With HSE12s, we obtain for the (1 1 0) surface of Co1 Ni2 Pd1 in P4/mmm, No. 123 (film thickness 3.6 Å) a theoretical energy band gap of 0.00 eV. Calculations on C₉H₁₀N₄O₄ in P-1, No. 2 with r2SCAN+rVV10 yield a C45 of 6.0 GPa, a C46 of 1.8 GPa and a C56 of 2.2 GPa. Calculations on O8 Sr2 Zr3 in C2/m, No. 12 with LDA (remark: doubtful: it includes the strain energy of another functional's geometry) yield a formation energy per atom of -3.76 eV/atom. Calculations on Ho1 O2 Rb1 in R-3m, No. 166 (at T = 300 K) with r2SCAN yield a lattice thermal conductivity κL of an individual 100 nm crystallite along the a axis of 7.9 W/m-K, a b-axis κph within one 100 nm crystallite of 7.9 W/m-K and an intragrain lattice thermal conductivity along c for a grain size of 100 nm of 3.3 W/m-K. With r2SCAN, we obtain for Re1 V1 in Pm-3m, No. 221 a R(450 nm) of 55 %, a R(550 nm) of 55 %, a R(633 nm) of 53 % and a R(650 nm) of 53 %. With r2SCAN, we obtain for KTaF6 in P42/mcm an electron density-of-states effective mass of 38 m_0, a CB effective density of states at room temperature of 5.8e+21 per cm³, an energy difference between the first and second conduction bands of 0.00 eV, a hole effective mass mp* of 13 m_0, an effective hole mass for density of states calculations of 12 m_0 and a Nv at room temperature of 9.8e+20 per cm³. Calculations on Ge1 Sc1 Ti1 in I4/mmm, No. 139 with r2SCAN yield an electric field gradient Vzz at Sc of -1.79 ×10²¹ V/m², a Sc-site field-gradient asymmetry parameter of 0.00, a magnitude of e²qQ/h at the Sc site of 9.53 MHz, a position of the highest-frequency peak in the scandium NQR spectrum of 2.04 MHz, an electric field gradient Vzz at Ti of 0.76 ×10²¹ V/m² and a Ti-site field-gradient asymmetry parameter of 0.61. Calculations on Ag1 Al2 Ga1 in R-3m, No. 166 with r2SCAN yield a dNN(Ga–Al) of 2.74 Å and a dNN(Ag–Al) of 2.76 Å.